Computed values

At the band alignment in G0W0 (on r2SCAN's bands) level, the (310) surface of SrNbO2N (strontium niobium oxynitride) (Ima2) shows a G0W0 ionization potential of the most stable surface of 6.10 eV and a depth of the G0W0 quasiparticle conduction band edge below the vacuum level of 3.31 eV.